DFT results

When valence-band holes in PbZr<sub>3</sub>O<sub>7</sub> (P2<sub>1</sub>/m) is calculated with r2SCAN + SOC, the maximum PF/τ at room temperature is 9.4 ×10¹⁰ W/(m K² s), the maximum PF/τ at 600 K is 15 ×10¹⁰ W/(m K² s) and the maximum PF/τ at 900 K is 16 ×10¹⁰ W/(m K² s).
We ran HSE06 + SOC on conduction electrons in tetragonal BaO<sub>2</sub> and found that its maximum PF/τ at room temperature is 4.0 ×10¹⁰ W/(m K² s), its maximum PF/τ at 600 K is 11 ×10¹⁰ W/(m K² s) and its maximum PF/τ at 900 K is 20 ×10¹⁰ W/(m K² s).
We ran r2SCAN + SOC on holes in Ba3V2S8 (R-3m) and found that its peak τ-scaled power factor σS²/τ at room temperature under the constraint abs(S) ≥ 100 μV K⁻¹ is 13 ×10¹⁰ W/(m K² s).
When electrons in ZnBeS2 (Pmn21) is calculated with HSE06 + SOC, the peak τ-scaled power factor σS²/τ at room temperature under the constraint abs(S) ≥ 100 μV K⁻¹ is 4.6 ×10¹⁰ W/(m K² s).